[PBE+D3(BJ)] Mo2S3Te (space group Cm), sheet, 1 layer: cleavage energy Ecl = 0.57 J/m²
[LDA] 4H-S2Sn, sheet, thickness of 3 layers: cleavage energy Ecl = 0.17 J/m²
[PBE+D3(BJ)] SSbScTe2 (space group R3m), sheet, thickness of 2 layers: cleavage energy Ecl = 0.84 J/m²
[PET-MAD-S 1.6+D3(BJ) (machine-learned potential)] HfPtS4 (space group P2/m), sheet, 1L nanosheet: cleavage energy Ecl = 0.39 J/m²
[PBE+D3(BJ)] Pt2Se6Sn (space group C2/m), sheet, thickness of 2 layers: cleavage energy Ecl = 0.55 J/m²
[LDA] BN (space group P-6m2), sheet, thickness of 2 layers: cleavage energy Ecl = 0.17 J/m²
[vdW-DF-cx] Bi2GeTe4 (space group R-3m), sheet, thickness of 2 layers: cleavage energy Ecl = 0.38 J/m²
[rev-vdW-DF2] ClFe2P (space group P4mm), sheet, thickness of 3 layers (remark: doubtful): cleavage energy Ecl = 0.46 J/m²
[PBE+D3(BJ)] MgP2S6Ti (space group C2), sheet, thickness of 2 layers (remark: not the ground state): cleavage energy Ecl = 0.36 J/m²
[PET-OMat-S+D3(BJ) (machine-learned potential)] ordered GaSe0.5S0.5 (space group R3m), sheet, thickness of 4 layers: cleavage energy Ecl = 0.31 J/m²
[PBE+D3(BJ)] HfPtSe4 (space group C2/m), sheet, 1 layer: cleavage energy Ecl = 0.42 J/m²
[PBE+D3(BJ)] 3R-WS2 (space group R3m), sheet, 3 layers: cleavage energy Ecl = 0.59 J/m²
[SevenNet-0+D3(BJ) (machine-learned potential)] S3Sb2 (space group Pnma), sheet, thickness of 2 layers: cleavage energy Ecl = 0.55 J/m²
[PET-MAD-S 1.6+D3(BJ) (machine-learned potential)] 3R-MoS2 (space group R3m), sheet, 3 layers: cleavage energy Ecl = 0.51 J/m²
[PBE+D3(BJ)] In2SeS (space group Cm), sheet, 2 layers: cleavage energy Ecl = 0.30 J/m²
[LDA] ordered In0.5Ga0.5O (space group R3m), sheet, thickness of 2 layers: cleavage energy Ecl = 0.43 J/m²
[PBE+D3(BJ)] SnPt3S8 (space group P-3m1), sheet, 2 layers: cleavage energy Ecl = 0.51 J/m²
[PET-OMat-S+D3(BJ) (machine-learned potential)] BiS3Sb3Te3 (space group Cm), sheet, thickness of 2 layers: cleavage energy Ecl = 0.43 J/m²
[PBE+D3(BJ)] SSeW (space group P-3m1), sheet, 1L nanosheet: cleavage energy Ecl = 0.57 J/m²
[CHGNet 0.3.0+D3(BJ) (machine-learned potential)] ordered W0.5Mo0.5Se2 (space group C2/m), sheet, 1L nanosheet: cleavage energy Ecl = 0.52 J/m²
[PBE+D3(BJ)] HfVSe2Te2 (space group Pm), sheet, 2 layers: cleavage energy Ecl = 0.55 J/m²
[PBE+D3(BJ)] BrPTi (space group Pmmn), sheet, thickness of 2 layers: cleavage energy Ecl = 0.35 J/m²
[vdW-DF2] Br2MoO2 (space group Cc), sheet, thickness of 2 layers: cleavage energy Ecl = 0.27 J/m²
[PBE+D3(BJ)] ordered In0.5Ga0.5S (space group R3m), sheet, 1L nanosheet: cleavage energy Ecl = 0.29 J/m²